Calculated properties

Within PBEsol, Hg3ZnS3Te (R3m) is found to have an elastic stiffness constant C44 of 15.88 GPa, a Hill-averaged Poisson ratio of 0.360, a longitudinal sound velocity v_l (polycrystalline) of 3.322 km/s, a S-wave velocity of the polycrystalline material of 1.552 km/s and a θ_D^el of 176.2 K.

Within a dielectric-dependent hybrid with spin–orbit coupling, the β-(AlxGa1−x)2O3 (x = 0.75)/β-AlGaO3 heterojunction on a (010) β-AlGaO3 substrate (remark: this method failed a lab check: barrier for holes) is found to have a hole barrier from the first layer into the second layer of -0.115 eV.

Sr2PtSn6 (P-3m1) was studied in r2SCAN, where its Pt 5d electron count per atom (filled states) equals 9.1, its occupied Pt 5d band center relative to the Fermi level equals -3.69 eV, its Sn 5s electron count per atom (filled states) equals 1.6, its occupied Sn 5s band center relative to the Fermi level equals -7.23 eV, its Sn 5p electron count per atom (filled states) equals 2.8 and its occupied Sn 5p band center relative to the Fermi level equals -3.02 eV.

CaMnOSe (Cmc21, No. 36) was studied in r2SCAN with spin–orbit coupling, where its MCA constant equals 0.10 MJ/m³ and its E_MCA equals 0.051 meV per magnetic atom.

Within r2SCAN, Sc2AuZnSi2 (P-6m2) is found to have an average DOS within approximately ±0.2 eV of the Fermi level of 0.560 states/eV per atom, a G_VRH of 53.64 GPa, an isotropic Young's modulus in the Voigt–Reuss–Hill (VRH) scheme of 136.9 GPa, an elastic stiffness constant C11 of 222.9 GPa, an elastic stiffness constant C12 of 94.38 GPa and an elastic stiffness constant C13 of 74.72 GPa.

Sn4GeS4Se6 (P3m1, No. 156) was studied in HSE06+D3, where its volume equals 24.6 Å³/atom.

Within r2SCAN, NaZn13 (Fm-3c, No. 226) is found to have a Zn 3d electron count per atom (filled states) of 10 and an occupied Zn 3d band center relative to the Fermi level of -7.77 eV.

Within r2SCAN, SrMnN2 (P21/c, No. 14) (at 600 K) is found to have a force from third-order IFCs as % of that from second-order IFCs at classical thermal displacements of 26, a 4ph percentage of the scattering rate of heat-carrying modes of 16 and a percentage of κ_lat carried by phonon coherences of 32.

Within r2SCAN, Mg2TiRh2 (Cmmm, No. 65) is found to have a shortest Ti–Rh bond length of 2.62 Å and a shortest Mg–Rh bond length of 2.73 Å.

Within r2SCAN, PtBiAs (P213, No. 198) is found to have a shear modulus of 56.7 GPa, a modulus of elasticity of 146 GPa, a Poisson's ratio of 0.29, a ρ of 12.2 g/cm³, a bulk modulus of 116 GPa and a universal anisotropic index of 0.44.

GeS2 (P3121) (-1.5% biaxial strain in the (0001) plane) was studied in HISS, where its computed bandgap equals 3.51 eV. Experiment gives unstrained GeS2 (phase not stated) a band gap of 3.4 eV.

Li on Be's site in BeCN2 (I-42d) (in equilibrium with the phases into which the crystal would decompose) was studied in r2SCAN with HSE06 band edges (remark: further charges may be stable), where its defect formation energy with E_F halfway between the VBM and CBM equals 0.28 eV.